DFT (r2SCAN) predicts that Tl4Ca3Mn2S7 (space group P3m1) has a cell volume V (Z = 1) of 418.6 Å³. r²SCAN+U predicts that YFe2O4 (space group No. 12) has a unit cell volume (14 atoms) of 176.7 Å³. DFT (r2SCAN) gives DyPaN2Se (space group I4mm) a volume of the unit cell (Z = 2) of 183.0 Å³. DFT (r2SCAN) predicts that Cd3Hf2O7 (space group No. 36) has a unit-cell volume (48 atoms) of 620.2 Å³ and a volume per atom of 12.92 Å³. DFT (LDA) predicts that InGaAl2SbAs3 (space group Cm) has a unit cell volume of 404.2 Å³ and a number of formula units Z of 2. GFN1-xTB (tight binding) gives GaAl2P3 (space group P3m1) a unit cell volume of 130.6 Å³ and a number of formula units Z of 1. DFT (r2SCAN) gives Na2ZnO2 (space group No. 166) (remark: doubtful: two programs disagree under PBEsol) a cell volume V (hexagonal axes, Z = 3) of 222.6 Å³. optB88-vdW predicts that Zn3In2S6 (space group No. 156) has a unit cell volume of 242.3 Å³, a number of atoms in the cell of 11 and a volume per atom of 22.03 Å³.